Calculations on InGa3P3Sb (Pm) with PBEsol yield a cell volume of 187.5 Å³, a number of formula units Z of 1 and a volume per atom of 23.44 Å³. With r²SCAN, we obtain for Ta₃GeB (Cmcm) a cell volume (20 atoms) of 299.8 Å³ and a volume per atom of 14.99 Å³. Calculations on La6GdSe8 (Fm-3m) with PET-OMat-S (machine-learned potential) yield a cell volume of 1797 Å³ and a number of atoms in the cell of 60. With RPBE, we obtain for InCuAu (P3m1) a cell volume of 56.72 Å³ and a number of formula units Z of 1.